DFT results

Crystal, Space group, System, Theory, Remark, Result
chalcopyrite CuInTe₂(110) with a bcc W(110) overlayer, -, -, r2SCAN+rVV10, -, shortest interfacial contact distance 2.59 Å; interfacial dipole shift 0.73 eV
Y₃In₃USe₈, R-3m, -, r2SCAN+rVV10, -, occupied U 5f band center relative to the valence band maximum -1.06 eV; Se 4p PDOS per atom integrated over occupied states 4.6; occupied Se 4p band center relative to the valence band maximum -3.01 eV
CoMnCr₂Se₆, R3, -, r²SCAN, -, principal component of the electric field gradient at the cobalt site -0.16 ×10²¹ V/m²; asymmetry parameter η of the Co EFG tensor 0.00; magnitude of e²qQ/h at the Co site 1.60 MHz; maximum cobalt nuclear quadrupole resonance (NQR) frequency 0.344 MHz; principal component of the electric field gradient at the manganese site -0.02 ×10²¹ V/m²
Ba3CaZn3, Cmcm, -, r²SCAN, -, "ħω_p 2.24 eV; Fermi-surface rms average of vF 2.70 ×10⁵ m/s; ρ0 × λ 29.3 ×10⁻¹⁶ Ω m²; ωp,min 1.84 eV; Drude plasma energy (maximum over directions) 2.47 eV; product of resistivity and electron mean free path along the most favourable axis 24.0 ×10⁻¹⁶ Ω m²"
CdBe₆S₇, R3m, -, SevenNet-0 (machine-learned potential), -, lowest Γ-point phonon frequency excluding acoustic modes (imaginary reported as negative) 39.18 cm⁻¹
"InP₀.₂₅As₀.₇₅/InP₀.₈₇₅As₀.₁₂₅, (001) orientation, at the in-plane lattice constant of InAs₀.₆₂₅P₀.₃₇₅", -, -, HSE06 with spin–orbit coupling, -, conduction band offset Ec(InAs₀.₁₂₅P₀.₈₇₅) − Ec(InAs₀.₇₅P₀.₂₅) 0.290 eV; valence band offset Ev(InAs₀.₇₅P₀.₂₅) − Ev(InAs₀.₁₂₅P₀.₈₇₅) 0.212 eV; calculated Eg(InAs₀.₇₅P₀.₂₅) 0.547 eV; calculated Eg(InAs₀.₁₂₅P₀.₈₇₅) 1.05 eV
LaPdGa₆, P4/mmm, -, r²SCAN, -, "single-axis rms displacement u_rms (La, 298 K) 0.093 Å; single-axis rms displacement u_rms (Pd, 298 K) 0.092 Å; single-axis rms displacement u_rms (Ga, 298 K) 0.099 Å"
Zr2C, P-31m, -, r²SCAN, -, lowest Γ-point phonon frequency excluding acoustic modes (imaginary reported as negative) 70.23 cm⁻¹
UPdGe, Pnma, -, r²SCAN, -, magnetization M 0.00 μ_B/atom
CaPd2NiGa4, R-3m, -, GGA-PBEsol, -, calculated band gap 0.00 eV
Ti₂PtSi₂, Immm, -, PET-OMat-S (machine-learned potential), -, lowest Γ-point phonon frequency excluding acoustic modes (imaginary reported as negative) 121.1 cm⁻¹
SrCa₂GaO, P4/mmm, -, r²SCAN, -, average Sr Bader charge 1.29 e; average Ca Bader charge 1.33 e; average Ga Bader charge -2.38 e; average O Bader charge -1.57 e
"Ge₀.₉₀₆₂₅Si₀.₀₉₃₇₅/GaP₀.₃₇₅As₀.₆₂₅, (110) orientation, at the in-plane lattice constant of Ge", -, -, HSE06 with spin–orbit coupling, this method failed a lab check: barrier for electrons, conduction band offset Ec(GaAs₀.₆₂₅P₀.₃₇₅) − Ec(Si₀.₀₉₃₇₅Ge₀.₉₀₆₂₅) 0.155 eV
Cu2ZnSiSe4, Pmn21, "Mg on Cu's site, in the growth that favours it most", r2SCAN with HSE06 band edges, -, ΔHf (EF = E_VBM + Eg/2) 0.98 eV
La₂Cu₄Zn₃Ga, P-4m2, -, TM, -, mean density of states in a window of roughly ±0.4 eV centred on EF 0.661 states/eV per atom
strontium arsenide, P-3m1, -, GGA-PBEsol, -, V/N 31.6 Å^3/atom
La₂Pd₃Al₄Ge, P-4m2, -, r²SCAN, -, interband imaginary permittivity ε″ at 0.5 eV 91; interband imaginary permittivity ε″ at 0.75 eV 53; interband imaginary permittivity ε″ at 1 eV 31; interband imaginary permittivity ε″ at 1.25 eV 21; interband imaginary permittivity ε″ at 1.5 eV 21; interband imaginary permittivity ε″ at 2 eV 18
ZnTe, F-43m, Cl on Te's site next to P on Te's site, HSE, shallow levels aren't counted, most positive stable charge state 0 e
yttrium oxyfluoride, Pnma, "F self-interstitial, in the growth that favours it most", r2SCAN with HSE06 band edges, further charges may be stable, ΔHf (EF = E_VBM + Eg/2) 0.11 eV
cubic PbS(110) with a monoclinic Ta₂Se₃(10-1) overlayer, -, -, r2SCAN+rVV10, -, shortest interfacial contact distance 2.79 Å; interfacial dipole shift 0.39 eV
Sr₃Ca₄Sn₄, Immm, -, r²SCAN, -, V/N 34.7 Å^3/atom
C₇H₇NO₃S, P-1, -, r2SCAN+rVV10, -, average Bader volume of C 10.3 Å3; average Bader volume of H 5.6 Å3; average Bader volume of O 16.1 Å3; average Bader volume of N 6.8 Å3; average Bader volume of S 16.6 Å3
LuHBr₂, P6₃/mmc, -, vdW-DF-C09, -, calculated lowest direct bandgap 3.540 eV
Pt2Fe5Pd3, P2/m, on the lattice of Mn2Fe5Pd3, optB86b-vdW, -, magnetization M 1.53 μ_B/atom